r²SCAN+rVV10 gives monoclinic K3BP2 (C2/c) (at 300 K) a phonon thermal conductivity in the a direction inside one 100 nm grain of 1.0 W/m·K, an intragranular κ_lat along the b axis (grain size 100 nm) of 0.76 W/m·K and a lattice thermal conductivity along the c axis within a single 100 nm grain of 1.1 W/m·K.

r²SCAN+rVV10 gives orthorhombic Sr3P4 (Fdd2) (at 300 K) a phonon thermal conductivity in the a direction inside one 100 nm grain of 1.7 W/m·K, an intragranular κ_lat along the b axis (grain size 100 nm) of 1.4 W/m·K and a lattice thermal conductivity along the c axis within a single 100 nm grain of 1.9 W/m·K.

r²SCAN+U predicts that monoclinic CeH2CP2O6 (C2/m) (at 600 K) has an intragranular κ_lat along the b axis (grain size 100 nm) of 2.0 W/m·K and a lattice thermal conductivity along the c axis within a single 100 nm grain of 2.1 W/m·K.

r²SCAN+U+rVV10 predicts that MoO(PO4) (P4/n) (at 600 K) has a phonon thermal conductivity in the a direction inside one 100 nm grain of 4.9 W/m·K, an intragranular κ_lat along the b axis (grain size 100 nm) of 4.9 W/m·K and a lattice thermal conductivity along the c axis within a single 100 nm grain of 2.4 W/m·K.

r²SCAN predicts that orthorhombic Cd2ZnO3 (Imm2) (at 300 K) has a phonon thermal conductivity in the a direction inside one 100 nm grain of 8.8 W/m·K, an intragranular κ_lat along the b axis (grain size 100 nm) of 5.7 W/m·K and a lattice thermal conductivity along the c axis within a single 100 nm grain of 6.3 W/m·K.

r²SCAN predicts that monoclinic CoSnS (P2_1/c) (at 600 K) has a phonon thermal conductivity in the a direction inside one 100 nm grain of 3.3 W/m·K, an intragranular κ_lat along the b axis (grain size 100 nm) of 3.4 W/m·K and a lattice thermal conductivity along the c axis within a single 100 nm grain of 3.5 W/m·K.

r²SCAN predicts that monoclinic BaGa2Ge2O8 (P2_1/c) (at 300 K) has a phonon thermal conductivity in the a direction inside one 100 nm grain of 1.8 W/m·K, an intragranular κ_lat along the b axis (grain size 100 nm) of 1.7 W/m·K and a lattice thermal conductivity along the c axis within a single 100 nm grain of 1.5 W/m·K.

r²SCAN+rVV10 predicts that tetragonal ZnGa2Te4 (I-42m) (at 300 K) has a phonon thermal conductivity in the a direction inside one 100 nm grain of 4.1 W/m·K, an intragranular κ_lat along the b axis (grain size 100 nm) of 4.1 W/m·K and a lattice thermal conductivity along the c axis within a single 100 nm grain of 2.7 W/m·K.

r²SCAN+U predicts that triclinic La4FeGa3O12 (P-1) (at 300 K) has a phonon thermal conductivity in the a direction inside one 100 nm grain of 3.3 W/m·K, an intragranular κ_lat along the b axis (grain size 100 nm) of 3.1 W/m·K and a lattice thermal conductivity along the c axis within a single 100 nm grain of 2.9 W/m·K.

r²SCAN gives monoclinic RbBiO2 (C2/c) (at 300 K) a phonon thermal conductivity in the a direction inside one 100 nm grain of 1.5 W/m·K, an intragranular κ_lat along the b axis (grain size 100 nm) of 0.64 W/m·K and a lattice thermal conductivity along the c axis within a single 100 nm grain of 2.3 W/m·K.

r²SCAN+U gives triclinic Bi2FeTiO6 (P1) (at 300 K) a phonon thermal conductivity in the a direction inside one 100 nm grain of 2.1 W/m·K, an intragranular κ_lat along the b axis (grain size 100 nm) of 1.9 W/m·K and a lattice thermal conductivity along the c axis within a single 100 nm grain of 1.8 W/m·K.

r²SCAN gives sinhalite (MgAlBO4) (at 600 K) a phonon thermal conductivity in the a direction inside one 100 nm grain of 4.3 W/m·K, an intragranular κ_lat along the b axis (grain size 100 nm) of 8.3 W/m·K and a lattice thermal conductivity along the c axis within a single 100 nm grain of 8.7 W/m·K.

r²SCAN predicts that trigonal CaPtIrO6 (P-31c) (at 300 K) has a phonon thermal conductivity in the a direction inside one 100 nm grain of 11 W/m·K, an intragranular κ_lat along the b axis (grain size 100 nm) of 11 W/m·K and a lattice thermal conductivity along the c axis within a single 100 nm grain of 2.9 W/m·K.

r²SCAN+U predicts that Fe(SeO4)F (P-1) (at 300 K) has a phonon thermal conductivity in the a direction inside one 100 nm grain of 2.8 W/m·K, an intragranular κ_lat along the b axis (grain size 100 nm) of 2.6 W/m·K and a lattice thermal conductivity along the c axis within a single 100 nm grain of 3.0 W/m·K.

r²SCAN predicts that orthorhombic Ba2Si (Pnma) (at 300 K) has a phonon thermal conductivity in the a direction inside one 100 nm grain of 0.80 W/m·K, an intragranular κ_lat along the b axis (grain size 100 nm) of 0.88 W/m·K and a lattice thermal conductivity along the c axis within a single 100 nm grain of 0.82 W/m·K.

r²SCAN predicts that willemite-type Zn2GeO4 (at 300 K) has a phonon thermal conductivity in the a direction inside one 100 nm grain of 2.5 W/m·K, an intragranular κ_lat along the b axis (grain size 100 nm) of 2.5 W/m·K and a lattice thermal conductivity along the c axis within a single 100 nm grain of 4.8 W/m·K.